When monoclinic CuAsOSe (space group P2₁, monoclinic) is calculated with r2SCAN, the isochoric heat capacity CV at T = 50 K is 33.6 J/(mol K), the isochoric heat capacity CV at T = 100 K is 58.8 J/(mol K), the isochoric heat capacity CV at T = 200 K is 79.6 J/(mol K), the isochoric heat capacity CV at T = 298 K is 88.0 J/(mol K), the isochoric heat capacity CV at T = 600 K is 96.4 J/(mol K) and the isochoric heat capacity CV at T = 1000 K is 98.4 J/(mol K). We ran r2SCAN on cubic CoSbS (space group P2₁3, cubic) and found that its isochoric heat capacity CV at T = 50 K is 11.1 J/(mol K), its isochoric heat capacity CV at T = 100 K is 34.8 J/(mol K), its isochoric heat capacity CV at T = 200 K is 59.4 J/(mol K), its isochoric heat capacity CV at T = 298 K is 67.2 J/(mol K), its isochoric heat capacity CV at T = 600 K is 72.9 J/(mol K) and its isochoric heat capacity CV at T = 1000 K is 74.1 J/(mol K). When tetragonal Ca₅Mg₄ (space group I4/mmm, tetragonal) is calculated with r2SCAN, the distance to the convex hull is 77 meV atom⁻¹, the cohesive energy is 1.93 eV/atom, the density of states at the Fermi level is 0.65 per eV per atom, the unrenormalised electronic heat capacity coefficient is 13.68 mJ/(mol K²) and the D_calc is 1.70 g/cm^3. We ran r2SCAN on Mg4Ni (space group I4/m) and found that its distance to the convex hull is 21 meV atom⁻¹, its cohesive energy is 2.35 eV/atom, its density of states at the Fermi level is 0.33 per eV per atom, its unrenormalised electronic heat capacity coefficient is 3.85 mJ/(mol K²) and its D_calc is 2.79 g/cm^3.